Sr$_2$Cu$_2$O$_5$ (Aem2) by r²SCAN => volume of the conventional unit cell (Z = 4) 452.9 Å³, volume per atom 12.58 Å³
Ta5PtB2 (I4/mcm) by PBE => cell volume (32 atoms) 471.7 Å³
cubic GeTe (Fm-3m) by LDA => unit-cell volume 203.5 Å³, number of atoms in the cell 8, volume per atom 25.44 Å³
HfTi$_3$O$_8$ (Pmmm) by PBE => unit cell volume (12 atoms) 134.5 Å³
NH$_4$NbO(C$_2$O$_4$)$_2$·4H$_2$O (P2$_1$/m) by r²SCAN+rVV10 => volume of the unit cell 549.3 Å³, number of atoms in the cell 62
HfNb$_3$PdIn (P1) by r²SCAN => volume of the conventional unit cell 220.5 Å³, number of atoms in the cell 12
H$_3$SiAsO$_6$ (P1) by r²SCAN+rVV10 => volume of the conventional unit cell 89.65 Å³, number of formula units Z 1
Li$_2$FeCl$_5$ (C2/c) by r²SCAN+U => unit-cell volume (Z = 4) 647.0 Å³, volume per atom 20.22 Å³
NaAlS$_2$ (P$\bar{3}$m1) by HSE06 => unit cell volume 71.55 Å³, number of atoms in the cell 4
NaRuSiO$_5$ (C2/c) by r²SCAN => conventional cell volume (32 atoms) 362.9 Å³
Mn$_3$GaC (Pm$\bar{3}$m) by r²SCAN => unit cell volume (Z = 1) 62.95 Å³
NiRuIn2 (P4/mmm) by r²SCAN => volume of the unit cell 63.40 Å³, number of formula units Z 1
Li2BeF4 (Cmcm) by r²SCAN+rVV10 => unit-cell volume 365.7 Å³, number of atoms in the cell 28
Zr$_3$InC$_2$Bi (P2$_1$/m) by r²SCAN => volume of the unit cell 261.5 Å³, number of formula units Z 2
Pb3Zn2Se2Te3 (Imm2) by r²SCAN => cell volume V 707.4 Å³, number of formula units Z 2
Zr2VFe3 (R-3m) by PET-OMat-S (machine-learned potential) => unit-cell volume (hexagonal axes, Z = 3) 264.1 Å³, volume per atom 14.67 Å³
Zr$_2$Cr$_3$Fe (Amm2) by PBE => unit cell volume (Z = 4) 356.4 Å³
Hf3Re (Immm) by PBEsol => cell volume 155.2 Å³, number of formula units Z 2
MoP (Pnma) by r²SCAN => cell volume (8 atoms) 116.2 Å³
Sc$_2$NbMoC$_3$H (R3m) by r²SCAN => unit cell volume (hexagonal axes, 24 atoms) 274.6 Å³
OsTlCl$_6$ (R$\bar{3}$m) by PBEsol => volume of the unit cell (hexagonal axes, 24 atoms) 621.4 Å³
Zr$_3$Co$_6$Al$_2$In (Immm) by r²SCAN => unit cell volume (Z = 2) 342.8 Å³
C$_4$BiSbO$_6$ (Cm) by rVV10 => volume of the unit cell (24 atoms) 330.1 Å³
HfNb2O7 (I4mm) by r²SCAN+rVV10 => conventional cell volume (20 atoms) 255.4 Å³